First-principles data

Formula  Symmetry  Theory  Lattice thermal conductivity along a at 300 K by the Boltzmann equation in r2SCAN [W/(m K)]  Lattice thermal conductivity along b at 300 K by the Boltzmann equation in r2SCAN [W/(m K)]  Lattice thermal conductivity along c at 300 K by the Boltzmann equation in r2SCAN [W/(m K)]  Free path beyond which half of the heat is carried at 300 K by the Boltzmann equation in r2SCAN [nm]  Mean lattice thermal conductivity with one isotope of each element at 300 K by the Boltzmann equation in r2SCAN [W/(m K)]  Share of the heat-carrying phonons' scattering that is by four-phonon collisions at 300 K by the Boltzmann equation in r2SCAN [%]
Ba3Ga2N4  Pnna  r2SCAN  1.66  3.10  1.40  7.6  2.09  6.5
Cu2InAlSe2S2  C2  r2SCAN  5.20  4.62  5.04  170.3  5.08  13.9
sulvanite-type Cu₃VTe₄  P-43m, #215  r2SCAN  6.33  6.33  6.33  99.6  6.47  12.3
GaAlTe3  Cc  r2SCAN  4.28  3.28  4.95  98.0  4.21  9.9